LuGeS (P4/nmm, No. 129) by hybrid DFT (HSE06) -> volume of the unit cell (6 atoms) 119.2 Å³
PtAu intermetallic (R-3m, No. 166) by DFT (PBEsol) -> volume of the unit cell (hexagonal axes, 6 atoms) 95.52 Å³, volume per atom 15.92 Å³
Ba2OSe (P4/nmm, No. 129) by HSE06+D3 -> volume of the unit cell (8 atoms) 224.1 Å³, volume per atom 28.01 Å³
Na4Cu2S3 (sodium copper sulfide) (I41/a, No. 88) by DFT (r2SCAN) -> volume of the unit cell 3240 Å³, number of formula units Z 16, volume per atom 22.50 Å³
SrPbHf2O6 (Fm-3m) by SevenNet-l3i5 (machine-learned potential) -> volume of the unit cell (Z = 4) 571.5 Å³, volume per atom 14.29 Å³
cubic caesium lead bromide (Pm-3m, No. 221) by r²SCAN+D3(BJ) -> volume of the unit cell 204.9 Å³, number of atoms in the cell 5
Sr2Pt6GeSi (C2/m) by DFT (r2SCAN) -> volume of the unit cell 410.4 Å³, number of atoms in the cell 20
Ag7FeF12 (R-3) by r²SCAN+U -> volume of the unit cell (hexagonal axes, Z = 3) 868.2 Å³, volume per atom 14.47 Å³
AgAl7 intermetallic (R-3m, No. 166) by DFT (r2SCAN) -> volume of the unit cell (hexagonal axes) 386.2 Å³, number of formula units Z 3, volume per atom 16.09 Å³
GaIn4Mg6Ba6Ge (P-62m, No. 189) by PET-MAD-S 1.6 (machine-learned potential) -> volume of the unit cell 585.5 Å³, number of atoms in the cell 18
CaOsS3 (Pnma) by MACE-MPA-0 (machine-learned potential) -> volume of the unit cell (20 atoms) 370.9 Å³
V3Co2NiSi3 (vanadium cobalt nickel silicide) (P3m1, No. 156) by DFT (LDA) -> volume of the unit cell (Z = 1) 115.3 Å³
epsilon-iron monosilicide (P213, No. 198) by CHGNet 0.3.0 (machine-learned potential) -> volume of the unit cell 87.44 Å³, number of atoms in the cell 8, volume per atom 10.93 Å³
Al3Ga3P2Sb4 (P3m1, No. 156) by DFT (PBEsol) -> volume of the unit cell 310.0 Å³, number of formula units Z 1
SrMgLa2 intermetallic (Fm-3m, No. 225) by hybrid DFT (HSE06) -> volume of the unit cell (16 atoms) 600.0 Å³, volume per atom 37.50 Å³
C18H17NO4 (P21, No. 4) by r²SCAN+rVV10 -> volume of the unit cell (Z = 2) 727.2 Å³
HfTiN (Cmmm) by DFT (PBEsol) -> volume of the unit cell (12 atoms) 163.3 Å³
CuAu-ordered CuInS2 (P-4m2) by WC -> volume of the unit cell 83.39 Å³, number of formula units Z 1
TiNbCo4Al2 intermetallic (Pmm2, No. 25) by DFT (PBEsol) -> volume of the unit cell (Z = 1) 100.4 Å³
LaPdGa2 intermetallic (Cmcm, No. 63) by DFT (r2SCAN) -> volume of the unit cell 341.2 Å³, number of atoms in the cell 16, volume per atom 21.33 Å³
CaMg5SnGeO2 (Amm2) by MACE-MPA-0 (machine-learned potential) -> volume of the unit cell (20 atoms) 340.7 Å³
CoPt4Fe3 intermetallic (I4/mmm, No. 139) by SOGGA (remark: not the ground state; doubtful: the cells may be in different spin or electronic states, so their differences needn't come from the stated change) -> volume of the unit cell (16 atoms) 208.2 Å³, volume per atom 13.01 Å³
MnZnGe (manganese zinc germanide) (P4/nmm, No. 129) by DFT (r2SCAN) (remark: not the ground state) -> volume of the unit cell (Z = 2) 94.42 Å³, volume per atom 15.74 Å³
Cu3SrGe4O12 (Im-3, No. 204) by DFT (r2SCAN) -> volume of the unit cell (Z = 2) 384.6 Å³, volume per atom 9.615 Å³
Zr2O (zirconium oxide) (P-3m1, No. 164) by WC -> volume of the unit cell 47.10 Å³, number of formula units Z 1, volume per atom 15.70 Å³
La2ZnPtO6 (P21/c) by r²SCAN+rVV10 -> volume of the unit cell 249.8 Å³, number of atoms in the cell 20
Ti4GeC3 (P-43m, No. 215) by GFN1-xTB (tight binding) -> volume of the unit cell (Z = 1) 120.1 Å³, volume per atom 15.02 Å³
Mg3Cr2O9 (magnesium chromium oxide) (Cmcm, No. 63) by DFT (r2SCAN) -> volume of the unit cell (56 atoms) 772.2 Å³
DyNiGa4 (Cmcm) by DFT (r2SCAN) -> volume of the unit cell (Z = 4) 400.6 Å³, volume per atom 16.69 Å³
octalithium stannate (R-3, No. 148) by PBE+U -> volume of the unit cell (hexagonal axes) 417.8 Å³, number of formula units Z 3
HfTi2N (Cmmm) by DFT (r2SCAN) -> volume of the unit cell (Z = 2) 118.6 Å³
Cu7PdO6 (copper palladium oxide) (C2/m, No. 12) by r²SCAN+U -> volume of the unit cell (Z = 2) 342.2 Å³, volume per atom 12.22 Å³